First-principles data

Ba3SrU2O9 (C2); r2SCAN+U; elastic constant C44 49.4 GPa; elastic constant C55 44.1 GPa; elastic constant C66 40.3 GPa; elastic constant C15 -4.7 GPa; elastic constant C25 -5.7 GPa; elastic constant C35 -1.5 GPa
Zn2GeSiP4 (I-4), Ge vacancy; r2SCAN with HSE06 band edges (remark: further charges may be stable); E_ZPL (electron capture, initial charge +1) 1.14 eV; Franck-Condon shift d_FC for capture of an electron by a center of charge +1 0.44 eV; avg. phonon energy (e⁻ capture at q = +1) 28 meV; lower-bound Huang-Rhys factor for capture of an electron by the defect with charge +1 16.0; classical electron capture barrier ΔE_b (initial charge +1) 0.27 eV; PL peak position for radiative electron capture by the +1 charge state 0.69 eV
InAl3Sb4 (P-43m); r2SCAN+rVV10; rigidity modulus 29 GPa; elastic modulus 74 GPa
CdMo6Se8 (R-3); r2SCAN meta-GGA; average Bader volume of Cd 20.2 Å³; average Bader volume of Mo 14.1 Å³; average Bader volume of Se 26.3 Å³
Ti3Sn7O20 (Cmmm); MPB, on r2SCAN with the gap of HSE06; shortest wavelength with anomalous dispersion in a waveguide 625 nm
LiPt2Au9 (P-3m1); r2SCAN meta-GGA; crystallographic density D_x 17.86 g/cm^3; mean nearest-neighbour distance 2.840 Å; lattice constant a 5.706 Å; length of lattice vector c 7.153 Å; average distance from the Pt site to its 12 nearest neighbors 2.877 Å
C6H8CdN6O6 (P2_1/c); r2SCAN+rVV10; hull distance 141 meV/atom; cohesive energy 4.73 eV/atom; crystallographic density D_x 2.31 g/cm^3
CsDyZnTe3 (Cmcm); r2SCAN+rVV10 (remark: 4f levels left out); computed a_V (lowest direct gap) 1.06 eV; bulk modulus (K) 21.8 GPa
C9H10N4O4 (P-1); r2SCAN+rVV10; carbon 2p occupation number per atom 2.7; VBM-referenced center of mass of the occupied C 2p partial DOS -5.02 eV; hydrogen 1s occupation number per atom 0.6; VBM-referenced center of mass of the occupied H 1s partial DOS -5.29 eV; oxygen 2p occupation number per atom 4.4; VBM-referenced center of mass of the occupied O 2p partial DOS -3.74 eV
cubic Laves phase YFe2; r2SCAN meta-GGA; magnetization M 1.22 Bohr magnetons per atom [lab value: saturation moment per atom 0.967 μB (0 K)]
EuRh2 (Fd-3m), ε_biax = -3.6% in the (001) plane, all other strains zero; r2SCAN meta-GGA; magnetization M 2.11 Bohr magnetons per atom
LiBe2AlSe4 (I-42m); r2SCAN meta-GGA; NN Be–Se separation 2.27 Å; NN Al–Se separation 2.39 Å; NN Li–Se separation 2.44 Å
In2Ga3N5 (Imm2); PET-MAD-S 1.6 (machine-learned potential); average volume per atom 12.9 Å3/atom
Ho2ZnS4 (Pnma), at 300 K; r2SCAN meta-GGA; frequency ω at which the normalized cumulative κ_L reaches 50% 31 cm⁻¹; frequency ω at which the normalized cumulative κ_L reaches 90% 73 cm⁻¹
RbPuO3(SeO3) (P1); r2SCAN shifted to the HSE06 gap; n_∞ 1.85; electronic contribution to the dielectric constant 3.44; n at 589 nm 1.94; long-wavelength refractive-index anisotropy 0.259; birefringence value (Δn) at λ = 589 nm 0.331; Abbe number 11
zinc-blende ZnTe(110)/cubic MnO(100) junction, coincidence cell 2; r2SCAN+rVV10; work of interfacial separation 0.367 J/m2; minimum atom–atom distance between film and substrate 3.11 Å; interface dipole potential -0.0267 eV
BeHg5Se4Te2 (P3m1); PET-OMAD-S (machine-learned potential); lowest zone-centre optic mode frequency (negative when imaginary) 13.49 cm⁻¹
Pd5Pt4Ag (P4/mmm); r2SCAN meta-GGA; crystallographic density D_x 15.5 g/cm^3
La5Si2Bi2 (Cmce), (001) surface, ending in 2 La over Si; r2SCAN+rVV10; mean tensile surface stress (τ_11 + τ_22)/2 0.3 N/m
Ca2ScAg3 (P4/mmm); r2SCAN meta-GGA; ρλ along the worst axis 16.2 ×10⁻¹⁶ Ω m²
LaTaSn (P4/nmm); r2SCAN meta-GGA; ρλ along the worst axis 92.8 ×10⁻¹⁶ Ω m²; spin polarisation of the current 24 %
chalcopyrite MgSnAs2; r2SCAN+rVV10; average volume per atom 27.4 Å3/atom
ZnCrSnSe4 (Imma); HSE06 hybrid DFT; computed E_g 0.00 eV
(H3O)BF4 (P-1); r2SCAN+rVV10; O quadrupolar coupling magnitude 9.08 MHz; position of the highest-frequency peak in the oxygen NQR spectrum 2.72 MHz